{"formula": "BiSnY", "sg": "Cmcm, orthorhombic", "xc": "r²SCAN+rVV10", "DOS at E_F with SOC [per eV per atom]": 0.34}
{"formula": "AuNiTi₂", "sg": "P4mm, tetragonal", "case": "+2.4% biaxial strain parallel to (100), zero out-of-plane strain", "xc": "GGA-PBEsol", "lowest zone-center optical phonon frequency (negative if imaginary) [1/cm]": 114.5}